First-principles data

At the r²SCAN level, electron self-trapping in ordered Mg0.25Zn0.75Se in I-42m, no. 121 (remark: no self-trapped carrier was found) shows a trapping energy of 0.00 eV. According to r²SCAN, a self-trapped hole in SrAl2GeO6 in C2/c has a trapping energy of 0.72 eV, an energy level above the valence band maximum of 2.47 eV and a strain energy of the distorted lattice of 1.75 eV. According to r²SCAN, hole self-trapping in CuGa2AsSe2 in I-4m2, no. 119 (remark: no self-trapped carrier was found) has a trapping energy of 0.00 eV. At the r²SCAN level, a self-trapped electron in Ag2Ga2TeS3 in C2 (remark: no self-trapped carrier was found) shows a trapping energy of 0.00 eV. According to r²SCAN, a self-trapped hole in alpha-cristobalite GeO2 in P41212 has a trapping energy of 0.70 eV, an energy level above the valence band maximum of 2.06 eV, a strain energy of the distorted lattice of 1.36 eV and a migration barrier of 0.16 eV. At the r²SCAN level, electron self-trapping in BaSiN2 in Cmce, no. 64 (remark: no self-trapped carrier was found) shows a trapping energy of 0.00 eV. At the r²SCAN level, hole self-trapping in CsPbAsO4 in P2_1/m, no. 11 shows a trapping energy of 0.84 eV, an energy level above the valence band maximum of 2.18 eV, a strain energy of the distorted lattice of 1.34 eV and a migration barrier of 0.29 eV. According to r²SCAN, hole self-trapping in Cd4Al6MoO16 in I-43m, no. 217 has a trapping energy of 0.94 eV, an energy level above the valence band maximum of 2.24 eV, a strain energy of the distorted lattice of 1.30 eV and a migration barrier of 0.25 eV. At the r²SCAN level, hole self-trapping in LuYO2(O2) in Cm, no. 8 shows a trapping energy of 0.72 eV, an energy level above the valence band maximum of 1.92 eV and a strain energy of the distorted lattice of 1.20 eV. At the r²SCAN level, hole self-trapping in Sr6Al7O16F in I-42d, no. 122 shows a trapping energy of 1.22 eV, an energy level above the valence band maximum of 3.45 eV and a strain energy of the distorted lattice of 2.23 eV. According to r²SCAN, electron self-trapping in ZrRhSb in F-43m, no. 216 (remark: no self-trapped carrier was found) has a trapping energy of 0.00 eV. At the r²SCAN level, electron self-trapping in delta′-SrSiO3 shows a trapping energy of 0.17 eV, a depth of the level below the bottom of the conduction band of 2.83 eV and a strain energy of the distorted lattice of 2.66 eV. At the r²SCAN level, hole self-trapping in tetragonal Mg2TiO4 shows a trapping energy of 0.76 eV, an energy level above the valence band maximum of 2.24 eV, a strain energy of the distorted lattice of 1.48 eV and a migration barrier of 0.23 eV. At the r2SCAN+rVV10 level, hole self-trapping in Rb2Pt3S4 in Fmmm, no. 69 shows a trapping energy of 0.04 eV, an energy level above the valence band maximum of 0.34 eV, a strain energy of the distorted lattice of 0.30 eV and a migration barrier of 0.04 eV. At the r2SCAN+rVV10 level, a self-trapped electron in Ag2CdSiTe2Se2 in C2 (remark: no self-trapped carrier was found) shows a trapping energy of 0.00 eV. According to r2SCAN+rVV10, electron self-trapping in CdTe (remark: no self-trapped carrier was found) has a trapping energy of 0.00 eV.